Simulation summary

Q: What does PBE give for MnCoPd₃Pt₃ (Pmm2, no. 25) (remark: another spin order may be lower)?
A: The total spin moment is 7.73 μB per formula unit.

Q: What does PBEsol give for WMoCo6 (P-6m2) (remark: other calculations of this phase find no net moment)?
A: The net magnetic moment is 1.52 μB per formula unit.

Q: What does r2SCAN+rVV10 give for CsSbSCl₂ (Cm, no. 8)?
A: The total magnetic moment per formula unit is 0.00 Bohr magnetons.

Q: What does PBE give for BaRhPb (P4/nmm, no. 129)?
A: The total magnetic moment is 0.00 μB per formula unit.

Task: estimate the revPBE+D3 result for spinel trinickel tetrasulfide (remark: D3 may have made this false).
Answer: net magnetic moment 0.00 μB/formula unit

Q: What does r2SCAN+rVV10 give for SrRhP (P6̄m2, no. 187)?
A: The magnetic moment is 0.00 μB/formula unit.

Q: What does r²SCAN give for Mn₃Fe₂Pt (P3m1, no. 156) (remark: not the ground state)?
A: The total spin moment is 17.67 μB/formula unit.

Task: estimate the r2SCAN+rVV10 result for MgPt₂ (P3̄m1, no. 164).
Answer: magnetic moment 0.00 μB per formula unit

Q: What does r²SCAN give for K₃GeO₃(NH₂) (P1̄, no. 2)?
A: The magnetic moment is 0.00 μB per formula unit.

Task: estimate the LAK result for MnFe₅Pt₂ (I4/mmm, no. 139) (remark: another spin order may be lower).
Answer: net moment per formula unit 19.25 μB

Task: estimate the r2SCANh result for Cu₁₆Si₈OSe₁₆S₇ (Pm, no. 6).
Answer: total moment μ_tot 0.00 μB per formula unit

Q: What does HSE06 give for ZnGeMoO6 (Pbcn)?
A: The magnetic moment is 0.00 μB per formula unit.